Calculations on Rh2BeH2 in I4/mmm (element: H) with PBEsol, harmonic yield a lowest Γ-point optical phonon frequency (PBEsol, negative if imaginary) of 96 1/cm, a highest zone-centre vibrational frequency in PBEsol neglecting LO–TO splitting of 899 1/cm, a minimum phonon wavenumber over wave vectors that double the unit cell (DFT-PBEsol, negative when imaginary) of 65 1/cm, a PBEsol minimum phonon frequency ω_min (negative if imaginary, otherwise set to 0) of 0 1/cm, a PBEsol highest phonon frequency ω_max of 913 1/cm and a centroid of the PBEsol phonon density of states of 393 1/cm.
Calculations on Ge5Si in P3m1 (+0.75% biaxial strain in the (11-20) plane) with rev-vdW-DF2 yield a volume per atom of 23.7 Å³ per atom.
Calculations on monoclinic iodine monochloride in P21/c, monoclinic with derived from HSE06 and from r2SCAN's bands fitted to HSE06's (with spin-orbit coupling) yield a calculated band gap including spin-orbit coupling of 2.58 eV.
Calculations on Li5NiO4 in Aea2 with r2SCAN yield a calculated smallest direct band-gap energy E_g,dir of 1.36 eV.
With PBEsol, we obtain for HZO in Cmmm, orthorhombic a static k value of 30.3. Experimentally, Hf0.5Zr0.5O2 (alloy, Pca21) has a static permittivity of 36 (10 nm film, 1 kHz, zero bias, oxygen-rich (10 s ozone dose), ferroelectric, small-signal capacitance).
Calculations on monoclinic Cd3PbSe2Te2 in Cm, monoclinic with MACE-MPA-0 (machine-learned potential) yield a Hill shear modulus of 5.37 GPa, a VRH-averaged elastic modulus E of 14.55 GPa, a Poisson's ratio (Hill) of 0.354, a longitudinal sound speed in the polycrystalline material of 2.050 km s⁻¹, a v_t (polycrystal) of 0.973 km s⁻¹ and a Debye temperature Θ_D from the average sound velocity of 99.60 K.
Calculations on monoclinic Au2PbO2 in C2/c, monoclinic with HSE06 yield a calculated smallest direct band-gap energy E_g,dir of 1.71 eV.
With r2SCAN, we obtain for tetragonal lithium calcium germanate in I-42m, tetragonal a crystallographic density D_x of 3.66 g/cc, an E_hull (compound itself excluded from the hull) of -15 meV/atom and a cohesive energy of 5.01 eV atom⁻¹.
Calculations on Ru3Mo in P4/mmm (on the lattice of W3Mo) with PBE yield a magnetic moment per atom of 0.24 μ_B/atom.
With PBEsol, we obtain for L12 Cu3Al a longitudinal sound speed in the polycrystalline material of 5.422 km s⁻¹, a v_t (polycrystal) of 2.659 km s⁻¹ and a Debye temperature Θ_D from the average sound velocity of 388.2 K.
Calculations on monoclinic AgSb2Se3Br in C2/m, monoclinic with r2SCAN+rVV10 yield a volume per atom of 28.1 Å³ per atom.
With r2SCAN, we obtain for orthorhombic BiLiO2 in Ibam, orthorhombic a crystallographic density D_x of 6.50 g/cc, an E_hull (compound itself excluded from the hull) of 99 meV/atom and a cohesive energy of 3.89 eV atom⁻¹.
Calculations on BaMnRuAs2 in P4/mmm with r2SCAN yield a crystallographic density D_x of 6.56 g/cc, an E_hull (compound itself excluded from the hull) of 1 meV/atom, a cohesive energy of 4.36 eV atom⁻¹ and a DOS(E_F) of 0.22 per eV per atom.
Calculations on orthorhombic PbSr2N in Cmcm, orthorhombic with rev-vdW-DF2 yield an E_f of -0.67 eV atom⁻¹.
With HSE06, we obtain for alpha-ZrNI in Pmmn a calculated smallest direct band-gap energy E_g,dir of 2.19 eV.
Calculations on cubic boron arsenide in F-43m, cubic (-2.25% uniaxial strain along [110]) with PBE yield a calculated E_g (direct) of 2.916 eV. As measured, unstrained BAs (F-43m) has a smallest direct gap of 4.12 eV (298 K, ellipsometry).